Mo2AuC (R3m) by DFT-HSE06 -> conventional cell volume (hexagonal axes, Z = 3) 163.8 Å³, volume per atom 13.65 Å³
Ag3Pd (Pm-3m) by DFT-PBE -> conventional cell volume 68.39 Å³, number of formula units Z 1
Y2Al5GaN8 (P4/mmm) by PET-OMat-S (machine-learned potential) -> conventional cell volume 169.5 Å³, number of formula units Z 1, volume per atom 10.59 Å³
Sr2TaMoO6 (I4/m) by r2SCAN+U -> conventional cell volume (Z = 2) 262.8 Å³
Cd2ZnSSe2 (Cm) by PET-OMAD-S (machine-learned potential) -> conventional cell volume (12 atoms) 299.1 Å³, volume per atom 24.93 Å³
potassium cadmium cyanide (K2Cd(CN)4) (Fd-3m) by rev-vdW-DF2 -> conventional cell volume (88 atoms) 2116 Å³
Nb3FeNi (Fmmm) by DFT-r2SCAN -> conventional cell volume 623.8 Å³, number of formula units Z 8
Fe4CoPdNi2 (I4mm) by DFT-PBEsol -> conventional cell volume 182.6 Å³, number of atoms in the cell 16
CuAg (P4/nmm) by DFT-PBEsol -> conventional cell volume 56.09 Å³, number of formula units Z 2
KAsF4 (C2) by PET-MAD-S 1.6 (machine-learned potential) -> conventional cell volume (12 atoms) 203.4 Å³
Au4ZrS4 (I-42m) by r2SCAN+SOC -> conventional cell volume (18 atoms) 404.4 Å³
CdZnSSe (R3m) by DFT-PBE -> conventional cell volume (hexagonal axes) 297.4 Å³, number of formula units Z 3, volume per atom 24.78 Å³
rock-salt muriate of potash (Fm-3m) by PBE+D3(BJ) -> conventional cell volume 244.0 Å³, number of formula units Z 4
Cr2B9P13 (Amm2) by DFT-r2SCAN -> conventional cell volume (48 atoms) 593.8 Å³
MgZr4Cu (P4/mmm) by DFT-HSE06 -> conventional cell volume (Z = 1) 128.9 Å³
Na2Li3SbO5 (Cm) by N12 -> conventional cell volume (Z = 2) 242.6 Å³